First-principles data

| crystal | space group | functional | result |
|---|---|---|---|
| intermetallic Ba2Au3Sn6 | P-62m | DFT (r2SCAN) | mean Bader charge (Ba) 1.28 e; mean Bader charge (Au) -1.06 e; mean Bader charge (Sn) 0.10 e |
| TmRhB4 | Pbam | DFT (r2SCAN) | mean Bader charge (Tm) 1.78 e; mean Bader charge (Rh) -0.15 e; mean Bader charge (B) -0.41 e |
| Ti2MnIr2AgAl2 | P-4m2 | DFT (r2SCAN) | mean Bader charge (Ti) 1.47 e; mean Bader charge (Mn) -0.47 e; mean Bader charge (Ir) -2.74 e; mean Bader charge (Ag) -0.75 e; mean Bader charge (Al) 1.87 e |
| sodium scandium indium sulfide Na2ScInS4 | P2/m | DFT (r2SCAN) | mean Bader charge (Na) 0.86 e; mean Bader charge (Sc) 1.91 e; mean Bader charge (In) 1.47 e; mean Bader charge (S) -1.28 e |
| intermetallic Fe13Ir3 | Amm2 | DFT (r2SCAN) | mean Bader charge (Fe) 0.22 e; mean Bader charge (Ir) -0.95 e |
| sodium bismuth vanadium selenide Na4Bi3VSe8 | R-3m | r2SCAN+rVV10 | mean Bader charge (Na) 0.85 e; mean Bader charge (Bi) 1.18 e; mean Bader charge (V) 1.41 e; mean Bader charge (Se) -1.05 e |
| Ga2P3O9F3 | P63/m | DFT (r2SCAN) | mean Bader charge (Ga) 2.15 e; mean Bader charge (P) 3.93 e; mean Bader charge (O) -1.51 e; mean Bader charge (F) -0.82 e |
| Ac6US12 | R-3 | r2SCAN+rVV10 | mean Bader charge (Ac) 2.10 e; mean Bader charge (U) 2.23 e; mean Bader charge (S) -1.24 e |
| K2CdBr2F2 | I4/mmm | r2SCAN+rVV10 | mean Bader charge (K) 0.86 e; mean Bader charge (Cd) 1.31 e; mean Bader charge (Br) -0.70 e; mean Bader charge (F) -0.82 e |
| Cr2SnGeO8 | C2/m | r2SCAN+U | mean Bader charge (Cr) 2.11 e; mean Bader charge (Sn) 2.63 e; mean Bader charge (Ge) 2.57 e; mean Bader charge (O) -1.18 e |
| ScFeGa2 | Pnma | DFT (r2SCAN) | mean Bader charge (Sc) 1.51 e; mean Bader charge (Fe) -0.17 e; mean Bader charge (Ga) -0.67 e |
| chromium aluminum germanide CrAlGe | Fdd2 | DFT (r2SCAN) | mean Bader charge (Cr) 0.23 e; mean Bader charge (Al) 1.10 e; mean Bader charge (Ge) -1.32 e |
| intermetallic Ca4Zn | I4/mmm | DFT (r2SCAN) | mean Bader charge (Ca) 0.55 e; mean Bader charge (Zn) -2.06 e |
| Cs2NbSeBr5 | I4mm | r2SCAN+rVV10 | mean Bader charge (Cs) 0.85 e; mean Bader charge (Nb) 2.03 e; mean Bader charge (Se) -0.65 e; mean Bader charge (Br) -0.61 e |
| rubidium zinc tin bromide Rb2ZnSnBr6 | R-3 | r2SCAN+rVV10 | mean Bader charge (Rb) 0.87 e; mean Bader charge (Zn) 1.08 e; mean Bader charge (Sn) 1.21 e; mean Bader charge (Br) -0.67 e |
| intermetallic Ba2Au3Zn6 | P-62m | DFT (r2SCAN) | mean Bader charge (Ba) 1.29 e; mean Bader charge (Au) -1.06 e; mean Bader charge (Zn) 0.10 e |